DFT results

r²SCAN predicts that Au2AgGe (P4/mmm) has an imaginary dielectric function ε2 (interband only) at 0.5 eV of 28, an imaginary dielectric function ε2 (interband only) at 0.75 eV of 39, an imaginary dielectric function ε2 (interband only) at 1 eV of 48, an imaginary dielectric function ε2 (interband only) at 1.25 eV of 45, an imaginary dielectric function ε2 (interband only) at 1.5 eV of 25 and an imaginary dielectric function ε2 (interband only) at 2 eV of 20.
r²SCAN predicts that lanthanum nickel copper carbide (La2NiCuC) (P4/mmm) has an imaginary dielectric function ε2 (interband only) at 0.5 eV of 33, an imaginary dielectric function ε2 (interband only) at 0.75 eV of 25, an imaginary dielectric function ε2 (interband only) at 1 eV of 23, an imaginary dielectric function ε2 (interband only) at 1.25 eV of 21, an imaginary dielectric function ε2 (interband only) at 1.5 eV of 20 and an imaginary dielectric function ε2 (interband only) at 2 eV of 14.
r²SCAN gives barium zinc aluminum silicide (BaZn2AlSi) (Imm2) an imaginary dielectric function ε2 (interband only) at 0.5 eV of 43, an imaginary dielectric function ε2 (interband only) at 0.75 eV of 30, an imaginary dielectric function ε2 (interband only) at 1 eV of 15, an imaginary dielectric function ε2 (interband only) at 1.25 eV of 16, an imaginary dielectric function ε2 (interband only) at 1.5 eV of 16 and an imaginary dielectric function ε2 (interband only) at 2 eV of 21.
r²SCAN predicts that strontium platinum silicide (Sr2PtSi3) (Fmmm) has an imaginary dielectric function ε2 (interband only) at 0.5 eV of 37, an imaginary dielectric function ε2 (interband only) at 0.75 eV of 35, an imaginary dielectric function ε2 (interband only) at 1 eV of 15, an imaginary dielectric function ε2 (interband only) at 1.25 eV of 8.9, an imaginary dielectric function ε2 (interband only) at 1.5 eV of 9.7 and an imaginary dielectric function ε2 (interband only) at 2 eV of 9.4.
r²SCAN gives the La-Ni-Zn compound La2Ni3Zn2 (C2/m) an imaginary dielectric function ε2 (interband only) at 0.5 eV of 75, an imaginary dielectric function ε2 (interband only) at 0.75 eV of 54, an imaginary dielectric function ε2 (interband only) at 1 eV of 37, an imaginary dielectric function ε2 (interband only) at 1.25 eV of 30, an imaginary dielectric function ε2 (interband only) at 1.5 eV of 26 and an imaginary dielectric function ε2 (interband only) at 2 eV of 21.
r²SCAN gives lanthanum nickel platinum phosphide (La2NiPtP2) (P-6m2) an imaginary dielectric function ε2 (interband only) at 3 eV of 9.2 and an imaginary dielectric function ε2 (interband only) at 5 eV of 7.7.
r²SCAN predicts that Ca3Cu2Zn (P4/mmm) has an imaginary dielectric function ε2 (interband only) at 3 eV of 6.6 and an imaginary dielectric function ε2 (interband only) at 5 eV of 3.5.
r²SCAN gives Zr2Rh3Al (P63/mmc) an imaginary dielectric function ε2 (interband only) at 3 eV of 20 and an imaginary dielectric function ε2 (interband only) at 5 eV of 9.3.
r²SCAN gives Mn4InC2As (P-6m2) an imaginary dielectric function ε2 (interband only) at 3 eV of 20 and an imaginary dielectric function ε2 (interband only) at 5 eV of 9.7.
r²SCAN gives palladium tin bismuth arsenide (Pd7SnBi2As2) (I4/mmm) an imaginary dielectric function ε2 (interband only) at 0.5 eV of 62, an imaginary dielectric function ε2 (interband only) at 0.75 eV of 44, an imaginary dielectric function ε2 (interband only) at 1 eV of 43, an imaginary dielectric function ε2 (interband only) at 1.25 eV of 49, an imaginary dielectric function ε2 (interband only) at 1.5 eV of 41 and an imaginary dielectric function ε2 (interband only) at 2 eV of 23.
r²SCAN gives scandium iridium boride (ScIr4B4) (P4_2/nmc) an imaginary dielectric function ε2 (interband only) at 0.5 eV of 33, an imaginary dielectric function ε2 (interband only) at 0.75 eV of 33, an imaginary dielectric function ε2 (interband only) at 1 eV of 23, an imaginary dielectric function ε2 (interband only) at 1.25 eV of 20, an imaginary dielectric function ε2 (interband only) at 1.5 eV of 21 and an imaginary dielectric function ε2 (interband only) at 2 eV of 21.
r²SCAN predicts that Ti3GeN (Cmcm) has an imaginary dielectric function ε2 (interband only) at 3 eV of 15 and an imaginary dielectric function ε2 (interband only) at 5 eV of 10.
r²SCAN predicts that L12 YbAl3 has an imaginary dielectric function ε2 (interband only) at 0.5 eV of 39, an imaginary dielectric function ε2 (interband only) at 0.75 eV of 78, an imaginary dielectric function ε2 (interband only) at 1 eV of 42, an imaginary dielectric function ε2 (interband only) at 1.25 eV of 29, an imaginary dielectric function ε2 (interband only) at 1.5 eV of 26 and an imaginary dielectric function ε2 (interband only) at 2 eV of 34.
r²SCAN gives strontium magnesium copper germanide (SrMg2Cu2Ge2) (R-3m) an imaginary dielectric function ε2 (interband only) at 3 eV of 23 and an imaginary dielectric function ε2 (interband only) at 5 eV of 7.2.
r2SCAN+rVV10 predicts that the Ba-Bi compound Ba2Bi3 (P4/mbm) has an imaginary dielectric function ε2 (interband only) at 3 eV of 11 and an imaginary dielectric function ε2 (interband only) at 5 eV of 4.3.
r²SCAN predicts that NiRh7 (Fm-3m) has an imaginary dielectric function ε2 (interband only) at 3 eV of 14 and an imaginary dielectric function ε2 (interband only) at 5 eV of 4.0.
r²SCAN gives the Ru-Zn compound RuZn3 (Pm-3m) an imaginary dielectric function ε2 (interband only) at 0.5 eV of 39, an imaginary dielectric function ε2 (interband only) at 0.75 eV of 36, an imaginary dielectric function ε2 (interband only) at 1 eV of 24, an imaginary dielectric function ε2 (interband only) at 1.25 eV of 16, an imaginary dielectric function ε2 (interband only) at 1.5 eV of 9.6 and an imaginary dielectric function ε2 (interband only) at 2 eV of 8.0.
r2SCAN+rVV10 gives the Ba-Au-Bi compound BaAu6Bi2 (Immm) an imaginary dielectric function ε2 (interband only) at 0.5 eV of 42, an imaginary dielectric function ε2 (interband only) at 0.75 eV of 32, an imaginary dielectric function ε2 (interband only) at 1 eV of 28, an imaginary dielectric function ε2 (interband only) at 1.25 eV of 24, an imaginary dielectric function ε2 (interband only) at 1.5 eV of 24 and an imaginary dielectric function ε2 (interband only) at 2 eV of 24.
r²SCAN gives YPtIn4 (Cmcm) an imaginary dielectric function ε2 (interband only) at 3 eV of 16 and an imaginary dielectric function ε2 (interband only) at 5 eV of 6.3.
r²SCAN gives Pt2InSn2 (P63/mmc) an imaginary dielectric function ε2 (interband only) at 0.5 eV of 45, an imaginary dielectric function ε2 (interband only) at 0.75 eV of 46, an imaginary dielectric function ε2 (interband only) at 1 eV of 35, an imaginary dielectric function ε2 (interband only) at 1.25 eV of 23, an imaginary dielectric function ε2 (interband only) at 1.5 eV of 17 and an imaginary dielectric function ε2 (interband only) at 2 eV of 15.
r²SCAN predicts that strontium zinc gallium germanide (Sr2Zn3Ga4Ge) (P-4m2) has an imaginary dielectric function ε2 (interband only) at 3 eV of 18 and an imaginary dielectric function ε2 (interband only) at 5 eV of 5.5.
r²SCAN predicts that the Sc-Mg-In compound Sc2MgIn2 (P4/mbm) has an imaginary dielectric function ε2 (interband only) at 0.5 eV of 84, an imaginary dielectric function ε2 (interband only) at 0.75 eV of 37, an imaginary dielectric function ε2 (interband only) at 1 eV of 22, an imaginary dielectric function ε2 (interband only) at 1.25 eV of 28, an imaginary dielectric function ε2 (interband only) at 1.5 eV of 22 and an imaginary dielectric function ε2 (interband only) at 2 eV of 10.
r²SCAN gives Ti2Ni3CuAl2 (P3m1) an imaginary dielectric function ε2 (interband only) at 3 eV of 19 and an imaginary dielectric function ε2 (interband only) at 5 eV of 6.3.
r²SCAN predicts that tantalum sulfide (Ta3S2) (Aem2) has an imaginary dielectric function ε2 (interband only) at 0.5 eV of 11, an imaginary dielectric function ε2 (interband only) at 0.75 eV of 15, an imaginary dielectric function ε2 (interband only) at 1 eV of 14, an imaginary dielectric function ε2 (interband only) at 1.25 eV of 15, an imaginary dielectric function ε2 (interband only) at 1.5 eV of 21 and an imaginary dielectric function ε2 (interband only) at 2 eV of 23.